Calculated properties

compound & symmetry & functional & result \\
\hline
Ho2PbS4 & Pnma & DFT (r2SCAN) & density-of-states mass of conduction electrons 4.4 m0; effective density of states for electrons at room temperature 2.3e+20 cm⁻³; E_CB2 − E_CB1 0.00 eV; hole effective mass mp* 1.9 m0; mdh* 3.1 m0; hole effective density of states (Nv) at room temperature 1.4e+20 cm⁻³ \\
Pd3Cs2Se4 & Fmmm & r2SCAN+rVV10 & density-of-states mass of conduction electrons 2.6 m0; effective density of states for electrons at room temperature 1.1e+20 cm⁻³; E_CB2 − E_CB1 0.28 eV; hole effective mass mp* 1.9 m0; mdh* 4.0 m0; hole effective density of states (Nv) at room temperature 2e+20 cm⁻³ \\
tetragonal TlInTe2 & I4/mcm & r2SCAN+rVV10 & density-of-states mass of conduction electrons 0.50 m0; effective density of states for electrons at room temperature 8.8e+18 cm⁻³; E_CB2 − E_CB1 1.33 eV; hole effective mass mp* 0.41 m0; mdh* 0.49 m0; hole effective density of states (Nv) at room temperature 8.6e+18 cm⁻³ \\
Zr3GeO8 & I-42m & DFT (r2SCAN) & density-of-states mass of conduction electrons 2.8 m0; effective density of states for electrons at room temperature 1.2e+20 cm⁻³; E_CB2 − E_CB1 0.00 eV; hole effective mass mp* 2.6 m0; mdh* 4.1 m0; hole effective density of states (Nv) at room temperature 2.1e+20 cm⁻³ \\
InPF6 & R-3m & DFT (r2SCAN) & density-of-states mass of conduction electrons 0.91 m0; effective density of states for electrons at room temperature 2.2e+19 cm⁻³; E_CB2 − E_CB1 1.74 eV; hole effective mass mp* 2.4 m0; mdh* 6.3 m0; hole effective density of states (Nv) at room temperature 4e+20 cm⁻³ \\
AgPtF6 & P-1 & DFT (r2SCAN) & density-of-states mass of conduction electrons 12 m0; effective density of states for electrons at room temperature 1.1e+21 cm⁻³; ΔE to next CB (same spin) 0.01 eV; energy of the opposite-spin conduction band minimum above the CBM 2.33 eV; hole effective mass mp* 3.2 m0; mdh* 3.1 m0 \\
C15H13Cl2NO2 & P-1 & r2SCAN+rVV10 & density-of-states mass of conduction electrons 2.6 m0; effective density of states for electrons at room temperature 1e+20 cm⁻³; E_CB2 − E_CB1 0.19 eV; hole effective mass mp* 38 m0; mdh* 12 m0; hole effective density of states (Nv) at room temperature 1.1e+21 cm⁻³ \\
CeYO2I2 & P4mm & r2SCAN+rVV10 & density-of-states mass of conduction electrons 3.4 m0; effective density of states for electrons at room temperature 1.6e+20 cm⁻³; ΔE to next CB (same spin) 0.14 eV; mdh* 20 m0; hole effective density of states (Nv) at room temperature 2.3e+21 cm⁻³; E(VB) − E(VB−1) in the spin channel of the valence-band maximum 2.32 eV \\
Ba2MgO6H6 & P2_1/c & DFT (r2SCAN) & density-of-states mass of conduction electrons 0.45 m0; effective density of states for electrons at room temperature 7.5e+18 cm⁻³; E_CB2 − E_CB1 0.63 eV; hole effective mass mp* 5.0 m0; mdh* 8.1 m0; hole effective density of states (Nv) at room temperature 5.7e+20 cm⁻³ \\
VZrO4 & I4_1/a & r2SCAN+U & density-of-states mass of conduction electrons 2.5 m0; effective density of states for electrons at room temperature 9.7e+19 cm⁻³; ΔE to next CB (same spin) 0.00 eV; energy of the opposite-spin conduction band minimum above the CBM 0.82 eV; hole effective mass mp* 2.4 m0; mdh* 1.9 m0 \\
Sn8In6S19 & P1 & DFT (r2SCAN) & density-of-states mass of conduction electrons 1.3 m0; effective density of states for electrons at room temperature 3.9e+19 cm⁻³; E_CB2 − E_CB1 0.30 eV; hole effective mass mp* 1.3 m0; mdh* 1.9 m0; hole effective density of states (Nv) at room temperature 6.5e+19 cm⁻³ \\
Cs2NaHoI6 & I4/m & r2SCAN+rVV10 & density-of-states mass of conduction electrons 4.8 m0; effective density of states for electrons at room temperature 2.6e+20 cm⁻³; E_CB2 − E_CB1 0.00 eV; hole effective mass mp* 1.7 m0; mdh* 5.7 m0; hole effective density of states (Nv) at room temperature 3.4e+20 cm⁻³ \\
MoP2O7 & Pa-3 & r2SCAN+U & density-of-states mass of conduction electrons 5.1 m0; effective density of states for electrons at room temperature 2.9e+20 cm⁻³; ΔE to next CB (same spin) 0.00 eV; energy of the opposite-spin conduction band minimum above the CBM 1.16 eV; hole effective mass mp* 12 m0; mdh* 15 m0 \\
BiSeCl (bismuth selenochloride) & Pnma & r2SCAN+rVV10 & density-of-states mass of conduction electrons 1.6 m0; effective density of states for electrons at room temperature 5e+19 cm⁻³; E_CB2 − E_CB1 0.00 eV; hole effective mass mp* 2.4 m0; mdh* 6.6 m0; hole effective density of states (Nv) at room temperature 4.2e+20 cm⁻³ \\
AgNb13O33 & C2 & DFT (r2SCAN) & density-of-states mass of conduction electrons 1.8 m0; effective density of states for electrons at room temperature 6e+19 cm⁻³; E_CB2 − E_CB1 0.09 eV; hole effective mass mp* 4.3 m0; mdh* 6.8 m0; hole effective density of states (Nv) at room temperature 4.5e+20 cm⁻³ \\
InSr2Se4 & P-1 & r2SCAN+rVV10 & density-of-states mass of conduction electrons 2.2 m0; effective density of states for electrons at room temperature 8.1e+19 cm⁻³; E_CB2 − E_CB1 0.00 eV; hole effective mass mp* 2.7 m0; mdh* 4.2 m0; hole effective density of states (Nv) at room temperature 2.1e+20 cm⁻³ \\
OsTaSb & F-43m & DFT (r2SCAN) & density-of-states mass of conduction electrons 0.68 m0; effective density of states for electrons at room temperature 1.4e+19 cm⁻³; E_CB2 − E_CB1 1.56 eV; hole effective mass mp* 0.58 m0; mdh* 2.3 m0; hole effective density of states (Nv) at room temperature 9e+19 cm⁻³ \\
InCs4SbCl12 & P4/mmm & r2SCAN+rVV10 & density-of-states mass of conduction electrons 1.2 m0; effective density of states for electrons at room temperature 3.2e+19 cm⁻³; E_CB2 − E_CB1 3.16 eV; hole effective mass mp* 2.5 m0; mdh* 3.8 m0; hole effective density of states (Nv) at room temperature 1.8e+20 cm⁻³ \\
C20H10CoN12 & P-1 & r2SCAN+rVV10 & density-of-states mass of conduction electrons 15 m0; effective density of states for electrons at room temperature 1.4e+21 cm⁻³; ΔE to next CB (same spin) 1.40 eV; hole effective mass mp* 9.7 m0; mdh* 6.1 m0; hole effective density of states (Nv) at room temperature 3.8e+20 cm⁻³ \\
Rb3AgP2O8 & P-1 & DFT (r2SCAN) & density-of-states mass of conduction electrons 11 m0; effective density of states for electrons at room temperature 8.8e+20 cm⁻³; E_CB2 − E_CB1 3.95 eV; hole effective mass mp* 6.9 m0; mdh* 7.3 m0; hole effective density of states (Nv) at room temperature 4.9e+20 cm⁻³ \\
B6H10 (hexaborane) & Cmc2_1 & r2SCAN+rVV10 & density-of-states mass of conduction electrons 1.8 m0; effective density of states for electrons at room temperature 6.1e+19 cm⁻³; E_CB2 − E_CB1 0.14 eV; hole effective mass mp* 3.7 m0; mdh* 3.6 m0; hole effective density of states (Nv) at room temperature 1.7e+20 cm⁻³ \\
LiNa2As & P6_3/mmc & DFT (r2SCAN) & density-of-states mass of conduction electrons 0.15 m0; effective density of states for electrons at room temperature 1.5e+18 cm⁻³; E_CB2 − E_CB1 2.48 eV; hole effective mass mp* 1.1 m0; mdh* 3.7 m0; hole effective density of states (Nv) at room temperature 1.8e+20 cm⁻³ \\
LiZrCoGe & F-43m & DFT (r2SCAN) & density-of-states mass of conduction electrons 9.8 m0; effective density of states for electrons at room temperature 7.6e+20 cm⁻³; E_CB2 − E_CB1 0.82 eV; hole effective mass mp* 1.3 m0; mdh* 5.0 m0; hole effective density of states (Nv) at room temperature 2.8e+20 cm⁻³ \\
UKH2Cl8 & P-1 & r2SCAN+rVV10 & density-of-states mass of conduction electrons 7.5 m0; effective density of states for electrons at room temperature 5.2e+20 cm⁻³; ΔE to next CB (same spin) 0.01 eV; energy of the opposite-spin conduction band minimum above the CBM 0.31 eV; mdh* 23 m0; hole effective density of states (Nv) at room temperature 2.8e+21 cm⁻³ \\